Crystal & Space group & Theory & Result \\
\hline
Yb$_{2}$Mo$_{3}$O$_{12}$ & P$\bar{4}$2$_{1}$m & r²SCAN & formation energy -2.57 eV atom⁻¹ \\
LiNiPO$_{4}$ & Pnma & r²SCAN+U & modulus of rigidity 68 GPa; E-modulus 170 GPa \\